{"compound": "SrRhAl4", "space_group": "Pmma", "method": "r²SCAN", "unit-cell volume [Å³]": 237.4, "number of atoms in the cell": 12}
{"compound": "In₂CuAgSe₄", "space_group": "I-4", "method": "LDA", "unit-cell volume (16 atoms) [Å³]": 395.7}